When MnCoNiAu6 [Cm] is calculated with r²SCAN, the E_f is -0.02 eV per atom.
When Ta4Mo3Cr [P4/mmm] is calculated with r²SCAN, the E_f is -0.11 eV per atom.
When Ag2GaS3 [Cc] is calculated with r²SCAN, the E_f is -0.38 eV per atom.
When Cs2Np2S5 [Cmce] is calculated with r2SCAN+rVV10, the E_f is -1.75 eV per atom.
When CeUH2I4 [P-6m2] is calculated with r2SCAN+rVV10, the E_f is -1.23 eV per atom.
We ran PBEsol on LiNa2VSe4 [I-42m] and found that its E_f is -0.81 eV per atom.
We ran r2SCAN+U on BaSrCo2O6 [P-6m2] and found that its E_f is -1.93 eV per atom.
We ran r2SCAN+rVV10 on Tl3Mn2Se4 [C2/c] and found that its E_f is -0.61 eV per atom.
When SbHBrCl6 [P1] is calculated with r2SCAN+rVV10, the E_f is -0.64 eV per atom.
When BiCu2RuO6 [C2/c] is calculated with r²SCAN, the E_f is -0.91 eV per atom.
When Sc3SiCl3 [I4132] is calculated with r²SCAN, the E_f is -1.69 eV per atom.
Experimentally, V2O4 (P21/c) has a formation enthalpy of -342 kcal/mol (298 K). We ran r²SCAN on VO2 [C2/m] and found that its E_f is -2.57 eV per atom.